Compound & Space group & Theory & n-type DOS effective mass [m_e] & Effective DOS N$_{c}$ (T = 300 K) [cm⁻³] & gap to the next-higher conduction band [eV] & Hole effective mass [m_e] & Density-of-states mass m$_{d}$* for holes [m_e] & Effective DOS N$_{v}$ (T = 300 K) [cm⁻³] \\
\hline
AlAsO$_{4}$ (aluminum orthoarsenate) & #109 & DFT-r2SCAN & 0.35 & 5.1e+18 & 2.83 & 1.4 & 1.4 & 4.3e+19 \\